At the r2SCAN+rVV10 level, Tl6IBr3F2 (space group C2/m) shows a field gradient Vzz (I) of -19.7 ×10²¹ V/m², a field gradient's asymmetry (I) of 0.16, a quadrupole coupling size (I) of 327 MHz, a highest NQR line (I) of 97.7 MHz, a field gradient Vzz (F) of 1.64 ×10²¹ V/m² and a field gradient's asymmetry (F) of 0.17.

According to r2SCAN meta-GGA, AcAlOsO6 (space group P312) has a field gradient Vzz (O) of 6.40 ×10²¹ V/m², a field gradient's asymmetry (O) of 0.47, a quadrupole coupling size (O) of 3.96 MHz and a highest NQR line (O) of 1.14 MHz.

According to r2SCAN meta-GGA, hexagonal GaIrTi (space group P-62m) has a field gradient Vzz (Ti) of -1.93 ×10²¹ V/m², a field gradient's asymmetry (Ti) of 0.44, a quadrupole coupling size (Ti) of 11.6 MHz, a highest NQR line (Ti) of 2.43 MHz, a field gradient Vzz (Ga) of 8.00 ×10²¹ V/m² and a field gradient's asymmetry (Ga) of 0.10.

According to r2SCAN meta-GGA, tetragonal AlCuBaGe2 (space group I-4m2) has a field gradient Vzz (Ba) of 3.42 ×10²¹ V/m², a field gradient's asymmetry (Ba) of 0.00, a quadrupole coupling size (Ba) of 19.5 MHz, a highest NQR line (Ba) of 9.76 MHz, a field gradient Vzz (Cu) of -1.32 ×10²¹ V/m² and a field gradient's asymmetry (Cu) of 0.00.

At the r2SCAN+rVV10 level, C14H19NO2 (space group P21) shows a field gradient Vzz (N) of -8.24 ×10²¹ V/m², a field gradient's asymmetry (N) of 0.11, a quadrupole coupling size (N) of 4.07 MHz and a highest NQR line (N) of 3.16 MHz.

At the r2SCAN+rVV10 level, monoclinic CrIn2BiS6 (space group P21/m) shows a field gradient Vzz (Bi) of -22.4 ×10²¹ V/m², a field gradient's asymmetry (Bi) of 0.76, a quadrupole coupling size (Bi) of 229 MHz, a highest NQR line (Bi) of 36.3 MHz, a field gradient Vzz (Cr) of 4.93 ×10²¹ V/m² and a field gradient's asymmetry (Cr) of 0.12.

According to r2SCAN meta-GGA, monoclinic Ni4Mg2La3 (space group C2/m) has a field gradient Vzz (Mg) of 2.50 ×10²¹ V/m², a field gradient's asymmetry (Mg) of 0.40, a quadrupole coupling size (Mg) of 12.0 MHz and a highest NQR line (Mg) of 3.50 MHz.

According to r2SCAN meta-GGA, tetragonal Zn2AgSr4 (space group I4/mmm) has a field gradient Vzz (Ag) of 5.58 ×10²¹ V/m² and a field gradient's asymmetry (Ag) of 0.00.

At the r2SCAN+U level, rhombohedral CaFeSnP3O12 (space group R3c) shows a field gradient Vzz (Sn) of 0.31 ×10²¹ V/m², a field gradient's asymmetry (Sn) of 0.00, a field gradient Vzz (P) of -1.61 ×10²¹ V/m² and a field gradient's asymmetry (P) of 0.86.

According to r2SCAN meta-GGA, Cr3S4 (space group Fd-3m) has a field gradient Vzz (S) of 0.78 ×10²¹ V/m², a field gradient's asymmetry (S) of 0.00, a quadrupole coupling size (S) of 1.30 MHz and a highest NQR line (S) of 0.652 MHz.

According to r2SCAN+rVV10, monoclinic Sn2In2S5 (space group C2/m) has a field gradient Vzz (In) of -14.5 ×10²¹ V/m², a field gradient's asymmetry (In) of 0.46, a quadrupole coupling size (In) of 271 MHz, a highest NQR line (In) of 44.4 MHz, a field gradient Vzz (Sn) of -4.73 ×10²¹ V/m² and a field gradient's asymmetry (Sn) of 0.13.

According to r2SCAN meta-GGA, trigonal Ti4CAs2N (space group P-3m1) has a field gradient Vzz (N) of -0.29 ×10²¹ V/m², a field gradient's asymmetry (N) of 0.00, a quadrupole coupling size (N) of 0.142 MHz and a highest NQR line (N) of 0.106 MHz.

At the r2SCAN meta-GGA level, hexagonal Fe3Ti3Ge2Si (space group P-62m) shows a field gradient Vzz (Ti) of -1.05 ×10²¹ V/m², a field gradient's asymmetry (Ti) of 0.80, a quadrupole coupling size (Ti) of 6.27 MHz, a highest NQR line (Ti) of 1.25 MHz, a field gradient Vzz (Fe) of -1.35 ×10²¹ V/m² and a field gradient's asymmetry (Fe) of 0.81.

According to r2SCAN meta-GGA, rhombohedral Ag7NbS6O24 (space group R-3) has a field gradient Vzz (Nb) of -1.82 ×10²¹ V/m², a field gradient's asymmetry (Nb) of 0.00, a quadrupole coupling size (Nb) of 14.1 MHz, a highest NQR line (Nb) of 2.35 MHz, a field gradient Vzz (S) of 5.38 ×10²¹ V/m² and a field gradient's asymmetry (S) of 0.17.

According to r2SCAN meta-GGA, tetragonal InTiHf2B (space group P4/mmm) has a field gradient Vzz (B) of -0.15 ×10²¹ V/m², a field gradient's asymmetry (B) of 0.00, a quadrupole coupling size (B) of 0.143 MHz and a highest NQR line (B) of 0.071 MHz.

At the r2SCAN meta-GGA level, V6Ge2B (space group P-62m) shows a field gradient Vzz (Ge) of 11.5 ×10²¹ V/m², a field gradient's asymmetry (Ge) of 0.01, a quadrupole coupling size (Ge) of 54.5 MHz, a highest NQR line (Ge) of 9.09 MHz, a field gradient Vzz (B) of -0.11 ×10²¹ V/m² and a field gradient's asymmetry (B) of 0.04.